Computed values

Q: What does GGA-PBEsol give for CdSiO3 [P21/c] (+2% uniaxial strain along [010])?
A: The total (electronic + ionic) dielectric constant is 9.3.

Task: estimate the r²SCAN result for tetragonal Al4Au3Cu4 [I4/mmm, #139].
Answer: DOS at the Fermi level 0.22 per eV per atom

Task: estimate the HSE result for ZnCoF5 [C2/c].
Answer: maximum magnitude of the atomic-sphere moment μ(Co) 3.17 μB and maximum magnitude of the atomic-sphere moment μ(F) 0.14 μB

Task: estimate the HSE06 with spin–orbit coupling result for rhombohedral PdPt3Se8 [R-3m, #166].
Answer: intrinsic Saa(300 K) -162 μV/K, intrinsic Saa(600 K) -105 μV/K, intrinsic Saa(900 K) -78 μV/K, intrinsic c-axis thermopower at 300 K 1 μV/K, intrinsic c-axis thermopower at 600 K -20 μV/K and intrinsic c-axis thermopower at 900 K -29 μV/K

Q: What does GGA-PBEsol give for a (100)-oriented slab of CoNi2Ta (thickness ≈ 7 Å, Fe substituted for the outermost Co)?
A: The vacuum work function is 4.59 eV.

Task: estimate the r²SCAN result for tetragonal CMn2Mo2Nb [P41212, #92].
Answer: formation energy from the elements -0.10 eV/atom

Task: estimate the r²SCAN result for LaAl2AmO6 [Imm2].
Answer: V/N 10.8 Å³/atom

Task: estimate the GGA-PBEsol result for cubic CuMgTiZn [F-43m, #216] (ε_biax = +3% in the (110) plane, all other strains zero).
Answer: frequency of the lowest Γ-point optical mode (negative values denote imaginary frequencies) 100.3 cm^-1

Q: What does N12 give for tetragonal BSb2Sc4 [I4/mmm, #139] (remark: without LO-TO splitting)?
A: The highest phonon wavenumber at q = 0 (without LO–TO splitting) is 639 cm^-1.

Q: What does HSE06 with spin–orbit coupling give for an AlGaN (93.75% Al)/AlGaN (6.25% Al) heterostructure, coherently strained to (0001)-oriented GaN (remark: this method failed a lab check: barrier for holes)?
A: The VBM of Al0.9375Ga0.0625N relative to Al0.0625Ga0.9375N is -0.432 eV.

Q: What does r2SCAN+U+rVV10 give for monoclinic Al2CaMnO6 [P21/c, #14] (remark: the magnetic order is undecided)?
A: The largest site-resolved magnetic moment is 2.61 μB, the saturation magnetisation μ_0M_s is 0.00 T and the FM stabilisation energy against the most favourable competing order is -1 meV per magnetic atom.

Q: What does r²SCAN give for rhombohedral Cu3IrZr4 [R-3m, #166]?
A: The D(EF) with spin-orbit interaction is 0.82 per eV per atom and the E_coh (SOC) is 5.41 eV/atom.

Q: What does r2SCAN+rVV10 give for Rb2BaMgCl6 [P21/c]?
A: The Vzz at the Rb nucleus is -2.08 ×10²¹ V/m², the rubidium electric field gradient (EFG) asymmetry parameter is 0.19, the absolute value of eQV_zz/h at the rubidium nucleus is 6.71 MHz, the highest ν_NQR(Rb) is 3.38 MHz, the Vzz at the Ba nucleus is 0.88 ×10²¹ V/m² and the barium electric field gradient (EFG) asymmetry parameter is 0.17.

Task: estimate the r²SCAN result for tetragonal In2Pd5Y [I4/mmm, #139].
Answer: Fermi-level DOS projected onto Y 4d orbitals (per eV per Y atom) 0.34, Fermi-level DOS projected onto Pd 4d orbitals (per eV per Pd atom) 0.16, Fermi-level DOS projected onto In 5s orbitals (per eV per In atom) 0.043 and Fermi-level DOS projected onto In 5p orbitals (per eV per In atom) 0.30

Task: estimate the r2SCAN+rVV10 result for a tetragonal In (101)/monoclinic Nb2O5 (100) stack.
Answer: shortest film–substrate distance 2.30 angstrom and interface dipole Δ -0.96 eV

Task: estimate the GGA-PBEsol result for tetragonal GeIn2MgN4 [I-4, #82] (at the lattice parameters of MgGa2GeN4).
Answer: calculated lowest direct bandgap 1.616 eV

Q: What does r2SCAN+rVV10 give for monoclinic strontium triarsenide [C2/m, #12]?
A: The elastic constant C44 is 12.7 GPa, the elastic constant C55 is 34.1 GPa, the elastic constant C66 is 37.4 GPa, the elastic constant C15 is -0.8 GPa, the elastic constant C25 is 0.6 GPa and the elastic constant C35 is 7.8 GPa.

Q: What does r2SCAN+rVV10 give for trigonal As2Cl3La4 [P-3m1, #164]?
A: The DOS at the Fermi level is 0.47 per eV per atom.

Task: estimate the r2SCAN+U result for triclinic CaCr5La9O30Ti5 [P1, #1].
Answer: saturation magnetisation μ_0M_s 0.019 T

Task: estimate the r2SCAN+rVV10 result for Sr2SeS [P4/mmm].
Answer: V/N 28.8 Å³/atom

Q: What does r²SCAN give for orthorhombic B6Co2NiY2 [Cmmm, #65]?
A: The magnetic moment is 0.00 μB per atom.

Task: estimate the r2SCAN+U result for rhombohedral C2MnO6Zn [R-3, #148].
Answer: elastic constant C11 240 GPa, elastic constant C12 106 GPa, elastic constant C13 79.6 GPa, elastic constant C33 144 GPa, elastic constant C44 44.3 GPa and elastic constant C14 13.3 GPa

Q: What does r2SCAN+rVV10 give for a rhombohedral SnSb2Te4 (0001)/cubic Si (100) stack, fit 4?
A: The work of separation per unit area is 0.895 J/m2, the shortest film–substrate distance is 2.52 angstrom and the interface dipole Δ is 0.184 eV.

Task: estimate the DFT-LDA result for orthorhombic Pt2RhZn [Cmmm, #65] (biaxial ε∥ = -4.5%, (001) plane).
Answer: mean magnitude of the group velocity on the Fermi surface 4.732 10⁵ m/s, total energy per atom referenced to zero strain 80.90 meV atom⁻¹ and average in-plane stress (tensile positive) -19.30 GPa

Task: estimate the r2SCAN+rVV10 result for monoclinic GaNO4Sn [Pc, #7].
Answer: formation energy from the elements -1.15 eV/atom

Task: estimate the HSE result for Co on Si's site in amorphous Si4O5N2 (remark: this method missed its lab check in oxides; a learned potential made the glass; HSE06 spreads holes too much in silica; only 3 of 6 sites gave a value).
Answer: 1σ site-to-site variation in the vertical trap level above EV, charge state change -1 to 0 0.30 eV

Q: What does r²SCAN give for monoclinic O4PdScZn [C2/c, #15]?
A: The mean force-constant self-term for Zn is 145 N/m, the mean force-constant self-term for Pd is 379 N/m, the mean force-constant self-term for Sc is 231 N/m and the mean force-constant self-term for O is 190 N/m.

Q: What does r²SCAN give for TiNb5GeSb [Pmm2]?
A: The density is 8.34 g/cc, the energy above the convex hull of competing phases is 75 meV atom⁻¹, the cohesive energy per atom is 5.75 eV/atom and the Fermi-level density of states is 1.19 per eV per atom.

Task: estimate the r²SCAN result for hexagonal C2Nb3S [P63/mmc, #194].
Answer: mean atoms-in-molecules (AIM) charge on Nb 1.67 e, mean atoms-in-molecules (AIM) charge on C -1.86 e and mean atoms-in-molecules (AIM) charge on S -1.29 e

Q: What does r²SCAN give for monoclinic B3H16Li3N2 [P21, #4]?
A: The maximum electronic contribution to the Pockels coefficient is 0.14 pm/V.

Task: estimate the r²SCAN result for tetragonal GeSe4Sn [P4122, #91].
Answer: bulk modulus K 42 GPa

Q: What does r²SCAN give for orthorhombic AgCaO4V [Pnma, #62]?
A: The formation energy from the elements is -2.41 eV/atom.